{"compound": "FeSi15(CN2)8N16", "space_group": "P1", "method": "DFT (r2SCAN)", "conventional cell volume (56 atoms) [Å³]": 733.6}
{"compound": "ZrSnSe2Te2", "space_group": "#12", "method": "r2SCAN+D3(BJ)", "conventional cell volume (12 atoms) [Å³]": 340.2}
{"compound": "LiSc(CO3)2", "space_group": "#148", "method": "DFT (r2SCAN)", "conventional cell volume (hexagonal axes) [Å³]": 294.6, "number of atoms in the cell": 30}
{"compound": "MgZnSe2", "space_group": "Pmc21", "method": "DFT (PBE)", "conventional cell volume [Å³]": 202.3, "number of atoms in the cell": 8}
{"compound": "Cs2BaCl4", "space_group": "#62", "method": "r2SCAN+rVV10", "conventional cell volume (Z = 4) [Å³]": 1061}
{"compound": "TbHO", "space_group": "Pnma", "method": "DFT (PBE)", "conventional cell volume (12 atoms) [Å³]": 149.9}
{"compound": "BeGeN2", "space_group": "P21", "method": "hybrid DFT (HSE06)", "conventional cell volume (Z = 6) [Å³]": 218.9}
{"compound": "ZrTa5C6", "space_group": "P-3m1", "method": "DFT (r2SCAN)", "conventional cell volume (12 atoms) [Å³]": 137.1}
{"compound": "Sb4As2Te3", "space_group": "P-3m1", "method": "r2SCAN+rVV10", "conventional cell volume (9 atoms) [Å³]": 259.6, "volume per atom [Å³]": 28.84}
{"compound": "Ge2Si3C3", "space_group": "#6", "method": "PET-MAD-S 1.6 (machine-learned potential)", "conventional cell volume (Z = 1) [Å³]": 103.4}
{"compound": "Pb2MgF6", "space_group": "Fmmm", "method": "SevenNet-0 (machine-learned potential)", "conventional cell volume [Å³]": 512.0, "number of formula units Z": 4}
{"compound": "α-quartz silicon dioxide", "space_group": "#154", "method": "CHGNet 0.3.0+D3(BJ) (machine-learned potential)", "conventional cell volume [Å³]": 114.3, "number of atoms in the cell": 9}
{"compound": "CaSnO3 (calcium tin oxide)", "space_group": "#14", "method": "DFT (r2SCAN)", "conventional cell volume (Z = 4) [Å³]": 257.8}
{"compound": "CaMg2S3", "space_group": "Immm", "method": "hybrid DFT (HSE06)", "conventional cell volume (Z = 2) [Å³]": 233.2}
{"compound": "Cd5Hg3S8", "space_group": "#156", "method": "DFT (PBEsol)", "conventional cell volume [Å³]": 399.2, "number of formula units Z": 1, "volume per atom [Å³]": 24.95}
{"compound": "NaCl-type gallium(III) arsenide", "method": "GFN1-xTB (tight binding)", "conventional cell volume (8 atoms) [Å³]": 157.1}
{"compound": "MgHfAl", "space_group": "Pmmn", "method": "DFT (r2SCAN)", "conventional cell volume (Z = 26) [Å³]": 1565}
{"compound": "Sc5Rh4Ge10", "space_group": "#127", "method": "DFT (r2SCAN)", "conventional cell volume (38 atoms) [Å³]": 668.4, "volume per atom [Å³]": 17.59}
{"compound": "RbMgSbI6", "space_group": "#149", "method": "DFT (r2SCAN)", "conventional cell volume (9 atoms) [Å³]": 416.8}
{"compound": "CdPbSbP", "space_group": "#9", "method": "r2SCAN+rVV10", "conventional cell volume [Å³]": 495.8, "number of atoms in the cell": 16}
{"compound": "CaInVF6", "space_group": "#149", "method": "SevenNet-l3i5 (machine-learned potential)", "conventional cell volume (Z = 1) [Å³]": 170.8, "volume per atom [Å³]": 18.98}
{"compound": "ScHf3Ta2", "space_group": "#189", "method": "DFT (PBEsol)", "conventional cell volume (6 atoms) [Å³]": 122.2}
{"compound": "Ca2IrAgC", "space_group": "#123", "method": "vdW-DF-cx", "conventional cell volume [Å³]": 97.74, "number of atoms in the cell": 5}
{"compound": "TiRh7", "space_group": "#225", "method": "vdW-DF3-opt1", "conventional cell volume (Z = 4) [Å³]": 439.9}